Computed values

When BaYCu2Ge2 (space group P-3m1) is calculated with PBEsol, the volume of the conventional unit cell is 128.4 Å³ and the number of formula units Z is 1.
We ran r²SCAN on Ag2Ga2SeSTe2 (space group C2) and found that its volume of the conventional unit cell is 425.5 Å³, its number of formula units Z is 2 and its volume per atom is 26.60 Å³.
When CoGaSn (space group Ima2) is calculated with PET-OMat-S (machine-learned potential), the volume of the conventional unit cell (12 atoms) is 198.4 Å³ and the volume per atom is 16.53 Å³.
When AgIn3P2Te2 (space group Cm) is calculated with r²SCAN, the volume of the conventional unit cell (16 atoms) is 474.1 Å³.
When MoSn (space group P63mc) is calculated with PBEsol, the volume of the conventional unit cell is 176.5 Å³ and the number of atoms in the cell is 8.
We ran SCAN on Hf3Sn (space group Pm-3m) and found that its volume of the conventional unit cell is 83.88 Å³, its number of atoms in the cell is 4 and its volume per atom is 20.97 Å³.
When SnTe (space group Pnma) is calculated with LDA, the volume of the conventional unit cell (8 atoms) is 241.7 Å³.
When Cs4BiNbCl12 (space group R-3m) is calculated with PBE, the volume of the conventional unit cell (hexagonal axes) is 1989 Å³ and the number of atoms in the cell is 54.